ZnTi2N3 [R3m] was studied in r²SCAN, where its cell volume V (hexagonal axes) equals 183.8 Å³ and its number of formula units Z equals 3. Within PBE, In2GaAlSe6 [P-6m2] is found to have a cell volume V of 257.0 Å³, a number of formula units Z of 1 and a volume per atom of 25.70 Å³. Ca5MgZn6 [Immm] was studied in r²SCAN, where its cell volume V (24 atoms) equals 553.4 Å³. Mg7V [I4/mmm] was studied in PET-OMat-S (machine-learned potential) (remark: doubtful), where its cell volume V equals 344.9 Å³, its number of atoms in the cell equals 16 and its volume per atom equals 21.56 Å³. Within r2SCAN+rVV10, RbPrSe4 [P4/nbm] is found to have a cell volume V (Z = 2) of 351.6 Å³. rock-salt YN [Fm-3m] was studied in PET-OMAD-S (machine-learned potential), where its cell volume V equals 114.4 Å³, its number of formula units Z equals 4 and its volume per atom equals 14.30 Å³. Within PBEsol, CsNbS2 [P-6m2] is found to have a cell volume V of 86.65 Å³, a number of formula units Z of 1 and a volume per atom of 21.66 Å³. Within SevenNet-l3i5 (machine-learned potential), Ta2MoPt [Fm-3m] is found to have a cell volume V of 267.8 Å³ and a number of formula units Z of 4. PdPtGeSi [Pm] was studied in PET-OMat-S (machine-learned potential), where its cell volume V equals 127.8 Å³ and its number of formula units Z equals 2. Within r2SCAN+D4, GeOF2 [C2/c] is found to have a cell volume V (Z = 4) of 169.0 Å³. rock-salt BaS [Fm-3m] was studied in PBE, where its cell volume V equals 265.4 Å³ and its number of formula units Z equals 4. Within MS-B86bl, CoAl3 [P6_3/mmc] is found to have a cell volume V of 111.9 Å³, a number of formula units Z of 2 and a volume per atom of 13.99 Å³. Within PBE+D3(BJ), HfTiS4 [P-3m1] is found to have a cell volume V of 119.5 Å³, a number of atoms in the cell of 6 and a volume per atom of 19.91 Å³. Ni6ZnGa5 [P6/mmm] was studied in r²SCAN, where its cell volume V (12 atoms) equals 166.4 Å³. TlAg2MoCl8 [P-1] was studied in r2SCAN+U+rVV10, where its cell volume V (12 atoms) equals 296.0 Å³ and its volume per atom equals 24.67 Å³. α-SrAl2O4 was studied in revPBE, where its cell volume V equals 406.6 Å³, its number of atoms in the cell equals 28 and its volume per atom equals 14.52 Å³. La2PtO4 [Cmce] was studied in r2SCAN+rVV10, where its cell volume V (Z = 4) equals 422.2 Å³. Within rev-vdW-DF2, B2NAs [P-6m2] is found to have a cell volume V (Z = 1) of 53.56 Å³. Within PBEsol, CoZn8 [P-62m] is found to have a cell volume V of 121.7 Å³, a number of atoms in the cell of 9 and a volume per atom of 13.52 Å³. Ti4Mo [I4/m] was studied in PBEsol, where its cell volume V equals 162.2 Å³ and its number of formula units Z equals 2. Zn2SSe [I-42d] was studied in r²SCAN, where its cell volume V equals 337.4 Å³ and its number of atoms in the cell equals 16. NaC6 [P6/mmm] was studied in r²SCAN, where its cell volume V equals 72.66 Å³ and its number of formula units Z equals 1. NiAs-type PtSb was studied in r²SCAN, where its cell volume V equals 83.60 Å³ and its number of atoms in the cell equals 4. Within PBEsol, orthorhombic NiGe is found to have a cell volume V (Z = 4) of 104.9 Å³.